Simulation summary

Cs2UBr2F4 (Immm)
functional: hybrid DFT (HSE06)
calculated least direct gap: 3.73 eV

rhombohedral Y2NiTiO6 (R3, rhombohedral)
functional: hybrid DFT (HSE06)
calculated least direct gap: 4.70 eV

monoclinic cerium phosphate (P2_1/c, monoclinic)
functional: DFT (r2SCAN)
calculated least direct gap: 0.95 eV

Cu2ZnSnS4 (I-4)
functional: hybrid DFT (HSE06)
calculated least direct gap: 1.34 eV